{"formula": "CsF2O2P", "sg": "Pnma", "xc": "DFT-r2SCAN", "electron effective mass [electron masses]": 0.53}
{"formula": "m-HfO2", "case": "ion: Cu, by: interstitial, directions: 1", "xc": "r²SCAN (on a learned potential's structures, which DFT didn't relax again where its forces were small, with any size correction from that potential's own relaxations)", "remark": "here with no correction for the supercell's size", "migration barrier for interstitial Cu along the easiest path [eV]": 1.93}
{"formula": "C9H20N4", "sg": "Cmc21", "xc": "r²SCAN+rVV10", "energy above hull [meV/atom]": 129, "cohesive energy [eV/atom]": 4.22, "density [g/cm³]": 1.20}
{"formula": "Cs4TlNp3O12", "sg": "Im-3m", "xc": "r²SCAN shifted to the HSE06 gap", "direct absorption at 589 nm [per μm]": 0.00, "efficiency of an ideal solar cell 0.5 μm thick by direct absorption [%]": 2.0}
{"formula": "AmClO3Ti", "sg": "C2/m", "xc": "DFT-HSE06", "calculated band gap [eV]": 2.88}
{"formula": "Mo6SrTe8", "sg": "R-3", "xc": "r²SCAN+rVV10", "mean interband ε2 from 800 to 2500 nm": 7.5}
{"formula": "Mg2TiTaN4", "sg": "P2/m", "xc": "DFT-r2SCAN", "volume [Å³ per atom]": 10.1}
{"formula": "CGa6Hf10", "sg": "P-31m", "xc": "DFT-r2SCAN", "interband ε2 (0.5 eV)": 45, "interband ε2 (0.75 eV)": 43, "interband ε2 (1 eV)": 33, "interband ε2 (1.25 eV)": 23, "interband ε2 (1.5 eV)": 22, "interband ε2 (2 eV)": 18}
{"formula": "Au3Pd4Sb", "sg": "I4/mmm", "xc": "DFT-r2SCAN", "colour CIELAB (L*)": 81, "colour CIELAB (a*)": -1, "colour CIELAB (b*)": 4, "colour CIELAB (C*)": 5}
{"formula": "aluminum silicon boron oxide glass (Al0.37Si0.36B0.27O1.68)", "xc": "DFT-r2SCAN", "remark": "a learned potential made the glass", "static dielectric constant": 4.679}
{"formula": "CdS4Tm2 thiospinel", "xc": "BLYP", "volume [Å³ per atom]": 26.1}
{"formula": "CuH", "sg": "P63mc", "case": "holes", "xc": "r²SCAN with spin–orbit coupling", "remark": "The undoped crystal's own electrons and holes change the coefficient by 10 μV/K or more up to 10¹⁸ per cm³ at 600 K and up to 10¹⁹ at 900 K, and the second set's often at heavier doping and lower temperature too. Those values hang on the gap, and on giving electrons and holes the same relaxation time. r2SCAN usually makes a gap too narrow. HSE06 gives these bands a gap of 1.46 eV", "Seebeck coefficient at 900 K (doping 1e+18 per cm³) [μV/K]": 90, "Seebeck coefficient at 900 K (doping 1e+19 per cm³) [μV/K]": 470, "Seebeck coefficient at 900 K (doping 1e+20 per cm³) [μV/K]": 334, "Seebeck coefficient at 900 K (doping 1e+21 per cm³) [μV/K]": 162}